Calculated properties

compound	space group	functional	highest phonon frequency [cm-1]	highest longitudinal phonon frequency at gamma [cm-1]	mean phonon frequency [cm-1]	Debye temperature of the mean phonon frequency [K]	widest phonon gap [cm-1]	zero point energy [meV/atom]
Rb<sub>2</sub>MnCl<sub>6</sub>	Fm-3m	r²SCAN+U+rVV10	369	363	157	302	43	29.3